Calculated properties

At the GGA-PBE level, GeSiN2O (Cc) shows a unit cell volume (Z = 4) of 263.4 Å³. At the TPSS level, PbSnSeTe (R3m) shows a cell volume V (hexagonal axes, 12 atoms) of 373.0 Å³.